Computed values

With hybrid DFT (HSE06), we obtain for TaTiGe (space group Fmmm) a calculated band gap of 0.00 eV.

With r2SCAN with HSE06 band edges, we obtain for a substitutional Li impurity at the Ca site (Li_Ca) in CaF₂ (space group Pnma) a zero phonon line (electron capture at charge 0) of 8.79 eV, a relaxation energy (electron capture at charge 0) of 3.07 eV, a mean phonon energy (electron capture at charge 0) of 52 meV, a lower bound on the Huang Rhys factor (electron capture at charge 0) of 59.5, a classical barrier to nonradiative capture (electron capture at charge 0) of 2.67 eV and an emission peak if radiative (electron capture at charge 0) of 5.72 eV.

Calculations on Li2PbNpSe4 (space group P2/m) with DFT (r2SCAN) yield a net moment of 0.00 μB per atom.

With r2SCAN+rVV10 shifted to the HSE06 gap, we obtain for BiAlCdTe (space group R3m) a calculated onset above band gap of 0.10 eV, an onset of direct absorption at 10 per μm of 2.11 eV, a direct absorption at 589 nm of 9.9 per μm and an efficiency of an ideal solar cell 0.5 μm thick by direct absorption of 19.4 %.

With r2SCAN+U, we obtain for PtFe₂Sr₃O₉ (space group P-3m1) a magnetisation of 0.64 T and a spin polarisation at Fermi level of -67 %.

Calculations on Hg₂Mg₂SeTe₃ (space group P3m1) with DFT-PBEsol yield an energy of formation of -0.48 eV per atom.

Calculations on ThNa₂Cs₂O₄ (space group C2/m) with DFT (r2SCAN) yield a quadrupole coupling size (Na) of 4.35 MHz, a highest NQR line (Na) of 2.31 MHz, a field gradient Vzz (Th) of 53.2 ×10²¹ V/m², a field gradient's asymmetry (Th) of 0.15, a quadrupole coupling size (Th) of 3997 MHz and a highest NQR line (Th) of 1193 MHz.

Calculations on PtCeBr₆ (space group C2/m) with r2SCAN+rVV10 yield a hole mass (at 6° from [10−1]) of 0.80 m_e and a hole mass (at 3° from [101]) of 5.4 m_e.

With DFT (r2SCAN), we obtain for NiRuRh6 (space group P4/mmm) a field gradient Vzz (Ni) of -3.25 ×10²¹ V/m², a field gradient's asymmetry (Ni) of 0.01, a quadrupole coupling size (Ni) of 12.7 MHz, a highest NQR line (Ni) of 6.36 MHz, a field gradient Vzz (Ru) of -0.57 ×10²¹ V/m² and a field gradient's asymmetry (Ru) of 0.51.

Calculations on Au₂AgMg₂ (space group P4/mbm) with DFT (r2SCAN) yield a volume of 18.4 Å³ per atom.

Calculations on Sc5Ru4Pt (space group P4/mmm) with DFT (r2SCAN) yield a calculated band gap with spin-orbit coupling of 0.00 eV.

With r2SCAN+rVV10, we obtain for Pb2TeF2 (space group I4/mmm) (face: (0 0 1)) a surface energy of the lowest termination of (001) of 0.49 J/m².